* Y3Hg4Al2 (C2/m): HSE06 cell volume V 414.9 Å³, number of formula units Z 2
* Sc2TeS2 (Immm): r2SCAN volume of the conventional unit cell 252.0 Å³, number of formula units Z 2, volume per atom 25.20 Å³